Computed values

Ba2Cu4Zn5 (C2/m, No. 12) by DFT (PBEsol) → cell volume (22 atoms) 430.7 Å³, volume per atom 19.58 Å³
In2GaP2Sb (Cm, No. 8) by DFT (PBEsol) → volume of the conventional unit cell (Z = 2) 314.0 Å³, volume per atom 26.16 Å³
PbV2F8 (I4/mmm) by PBE+U → unit cell volume (22 atoms) 301.0 Å³
CsNaCd2Sb2 (P-3m1, No. 164) by MACE-MPA-0 (machine-learned potential) → unit cell volume 200.6 Å³, number of formula units Z 1, volume per atom 33.44 Å³